Calculated properties

Task: estimate the GGA-PBEsol result for tetragonal Al2SiTe (I-42d, No. 122).
Answer: unit cell volume 418.8 Å³, number of formula units Z 4 and volume per atom 26.17 Å³

Q: What does GGA-PBEsol give for monoclinic Ga3AlAs4 (Pm, No. 6)?
A: The unit cell volume is 184.0 Å³, the number of atoms in the cell is 8 and the volume per atom is 23.00 Å³.

Task: estimate the HISS result for tetragonal TiVSi (P4/nmm, No. 129).
Answer: unit cell volume 84.20 Å³, number of atoms in the cell 6 and volume per atom 14.03 Å³

Q: What does r²SCAN give for cubic Laves phase LuIr2?
A: The unit cell volume (24 atoms) is 415.7 Å³ and the volume per atom is 17.32 Å³.

Q: What does r²SCAN give for rhombohedral Ba2AgO2F (R-3m, No. 166)?
A: The conventional cell volume (hexagonal axes, Z = 3) is 406.3 Å³.

Task: estimate the r²SCAN+rVV10 result for tetragonal HgCdSe2 (P-4m2, No. 115).
Answer: cell volume V (4 atoms) 114.8 Å³ and volume per atom 28.69 Å³

Task: estimate the HSE result for orthorhombic NaFeO3 (Pmc21, No. 26).
Answer: conventional cell volume 123.3 Å³, number of atoms in the cell 10 and volume per atom 12.33 Å³

Task: estimate the PET-MAD-S 1.6 (machine-learned potential) result for cubic Pb4TeSe3 (Pm-3m, No. 221).
Answer: unit cell volume (8 atoms) 248.7 Å³

Task: estimate the rVV10 result for trigonal RuPd2O6 (P-31m, No. 162).
Answer: conventional cell volume 106.2 Å³ and number of formula units Z 1

Task: estimate the GGA-PBEsol result for tetragonal Pt3RhNi2Al6 (I4mm, No. 107).
Answer: cell volume (Z = 2) 319.0 Å³

Q: What does r²SCAN give for orthorhombic Nb12AuSn3 (Pmmm, No. 47)?
A: The volume of the conventional unit cell is 294.6 Å³, the number of formula units Z is 1 and the volume per atom is 18.41 Å³.

Task: estimate the r²SCAN result for cubic Ti3IrN (Pm-3m, No. 221).
Answer: unit cell volume 67.50 Å³ and number of formula units Z 1

Task: estimate the r²SCAN result for rhombohedral HfNb3O6 (R-3, No. 148).
Answer: unit cell volume (hexagonal axes, Z = 6) 837.5 Å³

Q: What does MACE-MPA-0 (machine-learned potential) give for orthorhombic FeCoB (Pbcm, No. 57)?
A: The unit cell volume (12 atoms) is 105.2 Å³ and the volume per atom is 8.770 Å³.

Task: estimate the r²SCAN result for orthorhombic CoPtPb8 (C222, No. 21).
Answer: cell volume (Z = 2) 536.4 Å³

Q: What does r²SCAN give for hexagonal Sr2Ag3Sb (P-6m2, No. 187)?
A: The unit-cell volume is 166.4 Å³ and the number of formula units Z is 1.

Task: estimate the MACE-MPA-0 (machine-learned potential) result for Cs2NbOF5 (I4mm).
Answer: unit cell volume (Z = 2) 423.9 Å³

Task: estimate the PET-OMat-S (machine-learned potential) result for MgZn3Se2Te2 (P3m1).
Answer: unit cell volume (16 atoms) 441.3 Å³

Task: estimate the GGA-PBEsol result for MgHgSe2 (P-4m2).
Answer: volume of the unit cell 110.0 Å³, number of formula units Z 1 and volume per atom 27.51 Å³

Q: What does HSE give for tetragonal Cs2PdI2Cl4 (I4/mmm, No. 139)?
A: The conventional cell volume (Z = 2) is 629.5 Å³ and the volume per atom is 34.97 Å³.

Task: estimate the r²SCAN result for cubic RhAsTe (P213, No. 198).
Answer: volume of the unit cell (12 atoms) 238.8 Å³ and volume per atom 19.90 Å³

Task: estimate the LDA result for cubic cadmium(II) selenide (CdSe) (Fm-3m, No. 225).
Answer: unit cell volume (Z = 4) 171.7 Å³

Q: What does HSE give for monoclinic AgGeSiP3 (Cc, No. 9)?
A: The cell volume V is 482.6 Å³ and the number of atoms in the cell is 24.

Q: What does rVV10 give for monoclinic C4H10N4S2 (P21/c, No. 14)?
A: The unit cell volume is 390.4 Å³ and the number of atoms in the cell is 40.